First-principles data

compound  symmetry  functional  result
Zn2Ni6N  P4/mmm  r2SCAN  energy above hull 39 meV/atom; cohesive energy 4.10 eV/atom; states at Fermi level 0.52 per eV per atom; unenhanced Sommerfeld coefficient 11.07 mJ/(mol K²); density 8.62 g/cm³
SnPd9Mg2  P4/mmm  r2SCAN  energy above hull 15 meV/atom; cohesive energy 4.10 eV/atom; states at Fermi level 0.88 per eV per atom; unenhanced Sommerfeld coefficient 24.8 mJ/(mol K²); density 10.06 g/cm³; formation energy with spin-orbit coupling -0.462 eV/atom